formula; space group; method; result
orthorhombic Pd4La2CaAs4; Pmmm; DFT-r2SCAN; "Ca 3d projected DOS at the Fermi level (states/eV per Ca atom) 0.20; La 5d projected DOS at the Fermi level (states/eV per La atom) 0.42; La 4f projected DOS at the Fermi level (states/eV per La atom) 0.046; Pd 4d projected DOS at the Fermi level (states/eV per Pd atom) 0.095; As 4s projected DOS at the Fermi level (states/eV per As atom) 0.010; As 4p projected DOS at the Fermi level (states/eV per As atom) 0.14"
W2Mn3Si; R-3m; DFT-r2SCAN; "W 5d projected DOS at the Fermi level (states/eV per W atom) 0.59; Mn 3d projected DOS at the Fermi level (states/eV per Mn atom) 0.60; Si 3p projected DOS at the Fermi level (states/eV per Si atom) 0.085"
orthorhombic Sn2ZnPt2NiLa3; Amm2; DFT-r2SCAN; Sn 5p projected DOS at the Fermi level (states/eV per Sn atom) 0.59
orthorhombic Zn3PtLa3; Imm2; DFT-r2SCAN; "La 5d projected DOS at the Fermi level (states/eV per La atom) 1.33; La 4f projected DOS at the Fermi level (states/eV per La atom) 0.15; Pt 5d projected DOS at the Fermi level (states/eV per Pt atom) 0.17; Zn 3d projected DOS at the Fermi level (states/eV per Zn atom) 0.012"
rhombohedral CaGeSi; R-3m; DFT-r2SCAN; "Ca 3d projected DOS at the Fermi level (states/eV per Ca atom) 0.27; Ge 4s projected DOS at the Fermi level (states/eV per Ge atom) 0.020; Ge 4p projected DOS at the Fermi level (states/eV per Ge atom) 0.066; Si 3p projected DOS at the Fermi level (states/eV per Si atom) 0.075"
tetragonal Cu2Y2B2CN; P4mm; DFT-r2SCAN; "Y 4d projected DOS at the Fermi level (states/eV per Y atom) 0.29; Cu 3d projected DOS at the Fermi level (states/eV per Cu atom) 0.10; B 2p projected DOS at the Fermi level (states/eV per B atom) 0.27; C 2p projected DOS at the Fermi level (states/eV per C atom) 0.13; N 2p projected DOS at the Fermi level (states/eV per N atom) 0.10"
rhombohedral IrRh2La6N; R3; DFT-r2SCAN; "La 5d projected DOS at the Fermi level (states/eV per La atom) 0.40; La 4f projected DOS at the Fermi level (states/eV per La atom) 0.035; Rh 4d projected DOS at the Fermi level (states/eV per Rh atom) 0.11; Ir 5d projected DOS at the Fermi level (states/eV per Ir atom) 0.089; N 2p projected DOS at the Fermi level (states/eV per N atom) 0.056"
tetragonal Rh3MoMg2; P4/mmm; DFT-r2SCAN; "Mo 4d projected DOS at the Fermi level (states/eV per Mo atom) 1.14; Rh 4d projected DOS at the Fermi level (states/eV per Rh atom) 0.66"
MgCuP; P-62m; DFT-r2SCAN; "Cu 3d projected DOS at the Fermi level (states/eV per Cu atom) 0.003; P 3p projected DOS at the Fermi level (states/eV per P atom) 0.004"
orthorhombic Sn2TaTi3; Cmmm; DFT-r2SCAN; "Ti 3d projected DOS at the Fermi level (states/eV per Ti atom) 0.87; Ta 5d projected DOS at the Fermi level (states/eV per Ta atom) 0.46; Sn 5s projected DOS at the Fermi level (states/eV per Sn atom) 0.015; Sn 5p projected DOS at the Fermi level (states/eV per Sn atom) 0.14"
tetragonal Pt9TiHf2; P4/mmm; DFT-r2SCAN; "Hf 5d projected DOS at the Fermi level (states/eV per Hf atom) 0.050; Ti 3d projected DOS at the Fermi level (states/eV per Ti atom) 0.82; Pt 5d projected DOS at the Fermi level (states/eV per Pt atom) 0.038"
tetragonal Y5CSe4; I4/mmm; DFT-r2SCAN; "Y 4d projected DOS at the Fermi level (states/eV per Y atom) 0.58; C 2p projected DOS at the Fermi level (states/eV per C atom) 0.095; Se 4p projected DOS at the Fermi level (states/eV per Se atom) 0.061"
tetragonal Ga4Au3CuY2; P-4m2; DFT-r2SCAN; "Y 4d projected DOS at the Fermi level (states/eV per Y atom) 0.79; Cu 3d projected DOS at the Fermi level (states/eV per Cu atom) 0.14; Au 5d projected DOS at the Fermi level (states/eV per Au atom) 0.10; Ga 4s projected DOS at the Fermi level (states/eV per Ga atom) 0.042; Ga 4p projected DOS at the Fermi level (states/eV per Ga atom) 0.40"
monoclinic SnIn2BiTe4; P2/m; r²SCAN+rVV10; "Bi 6s projected DOS at the Fermi level (states/eV per Bi atom) 0.013; Bi 6p projected DOS at the Fermi level (states/eV per Bi atom) 0.29; In 5s projected DOS at the Fermi level (states/eV per In atom) 0.38; In 5p projected DOS at the Fermi level (states/eV per In atom) 0.11; Sn 5s projected DOS at the Fermi level (states/eV per Sn atom) 0.11; Sn 5p projected DOS at the Fermi level (states/eV per Sn atom) 0.28"
monoclinic Fe2ScLaGe2C; Cm; DFT-r2SCAN; "La 5d projected DOS at the Fermi level (states/eV per La atom) 0.27; La 4f projected DOS at the Fermi level (states/eV per La atom) 0.033; Sc 3d projected DOS at the Fermi level (states/eV per Sc atom) 0.31; Fe 3d projected DOS at the Fermi level (states/eV per Fe atom) 0.35; Ge 4s projected DOS at the Fermi level (states/eV per Ge atom) 0.009; Ge 4p projected DOS at the Fermi level (states/eV per Ge atom) 0.082"
Chevrel-phase Mo6ErSe8; -; DFT-r2SCAN; "Er 5d projected DOS at the Fermi level (states/eV per Er atom) 0.19; Mo 4d projected DOS at the Fermi level (states/eV per Mo atom) 0.81; Se 4p projected DOS at the Fermi level (states/eV per Se atom) 0.26"